Task: estimate the PBE result for Cs2Pt2Sn (space group Immm, no. 71).
Answer: cell volume (Z = 2) 339.6 Å³ and volume per atom 33.96 Å³

Task: estimate the PBEsol result for Ti2TaSiGe5 (space group C2, no. 5).
Answer: cell volume (18 atoms) 275.0 Å³

Q: What does MACE-MPA-0 (machine-learned potential) give for Sr8Pt3Au5As8 (space group Amm2, no. 38)?
A: The cell volume (48 atoms) is 1190 Å³ and the volume per atom is 24.79 Å³.

Q: What does PBEsol give for NdZnIn3 (space group I4mm, no. 107)?
A: The cell volume is 239.2 Å³ and the number of atoms in the cell is 10.

Q: What does rev-vdW-DF2 give for Hf2P3I3 (space group Pm, no. 6)?
A: The cell volume (8 atoms) is 242.5 Å³.

Task: estimate the SevenNet-l3i5 (machine-learned potential) result for CdPbH3F3 (space group Pmmm, no. 47).
Answer: cell volume (8 atoms) 158.6 Å³

Q: What does r2SCAN+rVV10 give for CsBa3(CN2)(N3)F4 (space group P-421m)?
A: The cell volume (Z = 4) is 1051 Å³.

Q: What does PBE0 give for CeB6 (cerium hexaboride) (space group Pm-3m, no. 221)?
A: The cell volume (Z = 1) is 70.14 Å³.

Task: estimate the r2SCAN+D3(BJ)+SOC result for K2LaSbTe3S (space group Pm, no. 6).
Answer: cell volume (8 atoms) 278.2 Å³

Q: What does r2SCAN give for BeMgCd2Te3Se (space group Cm, no. 8)?
A: The cell volume is 474.4 Å³, the number of atoms in the cell is 16 and the volume per atom is 29.65 Å³.

Q: What does r2SCAN give for Ca3AgGe3 (space group Cmcm, no. 63)?
A: The cell volume (28 atoms) is 659.7 Å³.

Task: estimate the MACE-MPA-0 (machine-learned potential) result for Nb2VN3 (space group Cm, no. 8).
Answer: cell volume (24 atoms) 244.4 Å³ and volume per atom 10.18 Å³